First-principles data

Formula & Symmetry & Functional & R(450 nm) [%] & R(550 nm) [%] & R(633 nm) [%] & R(650 nm) [%] \\
\hline
TaMoGa & No. 107 & r²SCAN & 52 & 52 & 54 & 54 \\